{"formula": "Y₂InGe₂ (yttrium indium germanide)", "sg": "No. 127", "xc": "r2SCAN, for the best-conducting or the mean polarisation", "remark": "above a zero of ε1 at 0.99 eV that is too damped to count", "energy of the first plasmon for the polarisation of highest conductivity or averaged over polarisations [eV]": 14.62}
{"formula": "Ba₄RuSi (barium ruthenium silicide)", "sg": "No. 129", "case": "wavelength: 633, thickness: 10", "xc": "r2SCAN, for the best-conducting or the mean polarisation", "remark": "above a zero of ε1 at 0.18 eV that is too damped to count", "energy of the first plasmon for the polarisation of highest conductivity or averaged over polarisations [eV]": 6.03}